Computed values

r2SCAN+rVV10 shifted to the HSE06 gap predicts that MgIn2SnAs4 (I-42m) has a calculated energy difference ΔE (absorption onset minus band gap) of 0.07 eV, a direct absorption onset at α = 10 μm⁻¹ of 2.18 eV, an absorption coefficient at 589 nm from direct transitions of 8.6 per μm and an ideal solar conversion efficiency of a 0.5 micron thick PV cell without phonon-assisted absorption of 27.9 %. r2SCAN+U+rVV10 shifted to the HSE06 gap gives MoTl3Br2Cl6 (P-1, No. 2) a calculated energy difference ΔE (absorption onset minus band gap) of 0.20 eV, a direct absorption onset at α = 10 μm⁻¹ of 3.00 eV, an absorption coefficient at 589 nm from direct transitions of 2.2 per μm and an ideal solar conversion efficiency of a 0.5 micron thick PV cell without phonon-assisted absorption of 22.9 %. r2SCAN shifted to the HSE06 gap predicts that Ca2Zn2As3 (C2/m) has a calculated energy difference ΔE (absorption onset minus band gap) of 0.57 eV, a direct absorption onset at α = 10 μm⁻¹ of 1.86 eV, an absorption coefficient at 589 nm from direct transitions of 13 per μm and an ideal solar conversion efficiency of a 0.5 micron thick PV cell without phonon-assisted absorption of 18.2 %. r2SCAN+rVV10 shifted to the HSE06 gap predicts that Ca3AsP (P21/c, No. 14) has a calculated energy difference ΔE (absorption onset minus band gap) of 0.21 eV, a direct absorption onset at α = 10 μm⁻¹ of 2.30 eV, an absorption coefficient at 589 nm from direct transitions of 5.5 per μm and an ideal solar conversion efficiency of a 0.5 micron thick PV cell without phonon-assisted absorption of 26.1 %. r2SCAN+rVV10 shifted to the HSE06 gap gives LiBaLuSe3 (Cmcm) a calculated energy difference ΔE (absorption onset minus band gap) of 0.64 eV, a direct absorption onset at α = 10 μm⁻¹ of 4.00 eV, an absorption coefficient at 589 nm from direct transitions of 0.00 per μm and an ideal solar conversion efficiency of a 0.5 micron thick PV cell without phonon-assisted absorption of 4.8 %. r2SCAN shifted to the HSE06 gap predicts that La2EuS4 (I-42d) has a calculated energy difference ΔE (absorption onset minus band gap) of 0.09 eV, a direct absorption onset at α = 10 μm⁻¹ of 2.23 eV, an absorption coefficient at 589 nm from direct transitions of 3.6 per μm and an ideal solar conversion efficiency of a 0.5 micron thick PV cell without phonon-assisted absorption of 23.8 %. r2SCAN shifted to the HSE06 gap gives IrMgNaH4 (P21/m, No. 11) a calculated energy difference ΔE (absorption onset minus band gap) of 0.95 eV, a direct absorption onset at α = 10 μm⁻¹ of 2.98 eV, an absorption coefficient at 589 nm from direct transitions of 0.00 per μm and an ideal solar conversion efficiency of a 0.5 micron thick PV cell without phonon-assisted absorption of 5.9 %. r2SCAN+rVV10 shifted to the HSE06 gap gives AgI4 (P1, No. 1) a calculated energy difference ΔE (absorption onset minus band gap) of 0.29 eV, a direct absorption onset at α = 10 μm⁻¹ of 2.24 eV and an ideal solar conversion efficiency of a 0.5 micron thick PV cell without phonon-assisted absorption of 19.0 %. r2SCAN+rVV10 shifted to the HSE06 gap predicts that Sn3GeTe4 (R3m, No. 160) has a calculated energy difference ΔE (absorption onset minus band gap) of 0.20 eV, a direct absorption onset at α = 10 μm⁻¹ of 0.95 eV, an absorption coefficient at 589 nm from direct transitions of 130 per μm and an ideal solar conversion efficiency of a 0.5 micron thick PV cell without phonon-assisted absorption of 6.2 %. r2SCAN+rVV10 shifted to the HSE06 gap gives Bi2AgSbS6 (R3, No. 146) a calculated energy difference ΔE (absorption onset minus band gap) of 0.18 eV, a direct absorption onset at α = 10 μm⁻¹ of 2.41 eV, an absorption coefficient at 589 nm from direct transitions of 7.6 per μm and an ideal solar conversion efficiency of a 0.5 micron thick PV cell without phonon-assisted absorption of 27.4 %. r2SCAN+rVV10 shifted to the HSE06 gap predicts that Bi2ZnMgNa2 (Ibam, No. 72) has a calculated energy difference ΔE (absorption onset minus band gap) of 0.24 eV, a direct absorption onset at α = 10 μm⁻¹ of 1.56 eV, an absorption coefficient at 589 nm from direct transitions of 27 per μm and an ideal solar conversion efficiency of a 0.5 micron thick PV cell without phonon-assisted absorption of 11.8 %. r2SCAN shifted to the HSE06 gap + spin-orbit coupling predicts that BiZnO2F (P4mm) has a calculated energy difference ΔE (absorption onset minus band gap) of 1.19 eV, a direct absorption onset at α = 10 μm⁻¹ of 4.35 eV, an absorption coefficient at 589 nm from direct transitions of 0.00 per μm and an ideal solar conversion efficiency of a 0.5 micron thick PV cell without phonon-assisted absorption of 0.5 %. r2SCAN+U shifted to the HSE06 gap predicts that CrMnLaCaO6 (Pc, No. 7) has a calculated energy difference ΔE (absorption onset minus band gap) of 0.96 eV, a direct absorption onset at α = 10 μm⁻¹ of 3.79 eV, an absorption coefficient at 589 nm from direct transitions of 0.00 per μm and an ideal solar conversion efficiency of a 0.5 micron thick PV cell without phonon-assisted absorption of 1.0 %. r2SCAN shifted to the HSE06 gap gives PtFr3O4 (I4/mmm, No. 139) a calculated energy difference ΔE (absorption onset minus band gap) of 0.07 eV, a direct absorption onset at α = 10 μm⁻¹ of 2.31 eV, an absorption coefficient at 589 nm from direct transitions of 2.3 per μm and an ideal solar conversion efficiency of a 0.5 micron thick PV cell without phonon-assisted absorption of 18.8 %. r2SCAN shifted to the HSE06 gap predicts that NbLi2Cl6 (Pnnm, No. 58) has a calculated energy difference ΔE (absorption onset minus band gap) of 0.06 eV, a direct absorption onset at α = 10 μm⁻¹ of 4.29 eV, an absorption coefficient at 589 nm from direct transitions of 0.00 per μm and an ideal solar conversion efficiency of a 0.5 micron thick PV cell without phonon-assisted absorption of 12.0 %. r2SCAN+rVV10 shifted to the HSE06 gap gives Cs2PbCd2Te4 (C2/m) a calculated energy difference ΔE (absorption onset minus band gap) of 0.56 eV, a direct absorption onset at α = 10 μm⁻¹ of 3.01 eV, an absorption coefficient at 589 nm from direct transitions of 0.00 per μm and an ideal solar conversion efficiency of a 0.5 micron thick PV cell without phonon-assisted absorption of 11.2 %.